First-principles data

We ran r2SCAN meta-GGA on Nd2Ni2In in P4/mbm (remark: metallic, and in good metals electrons carry most of the heat) and found that its B/G ratio is 2.34, its longitudinal sound velocity is 3.87 km/s, its transverse speed of sound is 2.02 km/s, its Debye velocity is 2.26 km/s, its characteristic Debye temperature Θ is 242 K and its κ_min is 0.57 W m-1 K-1.

We ran r2SCAN+rVV10 on Ag(O2)F in Cmcm, no. 63 and found that its B/G ratio is 1.92, its longitudinal sound velocity is 2.37 km/s, its transverse speed of sound is 1.31 km/s, its Debye velocity is 1.46 km/s, its characteristic Debye temperature Θ is 185 K and its κ_min is 0.50 W m-1 K-1.

When calcium scandate in Pnma, no. 62 is calculated with r2SCAN meta-GGA, the B/G ratio is 1.72, the longitudinal sound velocity is 8.46 km/s, the transverse speed of sound is 4.84 km/s, the Debye velocity is 5.38 km/s, the characteristic Debye temperature Θ is 705 K and the κ_min is 2.0 W m-1 K-1.

When silver zirconium fluoride (Ag6ZrF12) in R-3, no. 148 is calculated with r2SCAN meta-GGA (remark: metallic, and in good metals electrons carry most of the heat), the B/G ratio is 6.14, the longitudinal sound velocity is 3.63 km/s, the transverse speed of sound is 1.33 km/s, the Debye velocity is 1.51 km/s, the characteristic Debye temperature Θ is 181 K and the κ_min is 0.57 W m-1 K-1.

We ran r2SCAN meta-GGA on the Hf-Fe-Pt compound HfFePt2 in P4/mmm, no. 123 (remark: metallic, and in good metals electrons carry most of the heat) and found that its B/G ratio is 2.10, its longitudinal sound velocity is 4.47 km/s, its transverse speed of sound is 2.41 km/s, its Debye velocity is 2.69 km/s, its characteristic Debye temperature Θ is 322 K and its κ_min is 0.83 W m-1 K-1.

When the Zr-Mn-Sn compound ZrMn6Sn6 in P6/mmm, no. 191 is calculated with r2SCAN meta-GGA (remark: metallic, and in good metals electrons carry most of the heat), the B/G ratio is 1.30, the longitudinal sound velocity is 4.29 km/s, the transverse speed of sound is 2.64 km/s, the Debye velocity is 2.91 km/s, the characteristic Debye temperature Θ is 326 K and the κ_min is 0.75 W m-1 K-1.

When C12H11N3O2 in P-1, no. 2 is calculated with r2SCAN+rVV10, the B/G ratio is 2.41, the longitudinal sound velocity is 3.71 km/s, the transverse speed of sound is 1.92 km/s, the Debye velocity is 2.15 km/s, the characteristic Debye temperature Θ is 305 K and the κ_min is 0.95 W m-1 K-1.

When Y8GeTe4Se3 in R-3m, no. 166 is calculated with r2SCAN+rVV10 (remark: metallic, and in good metals electrons carry most of the heat), the B/G ratio is 1.72, the longitudinal sound velocity is 4.64 km/s, the transverse speed of sound is 2.66 km/s, the Debye velocity is 2.95 km/s, the characteristic Debye temperature Θ is 295 K and the κ_min is 0.62 W m-1 K-1.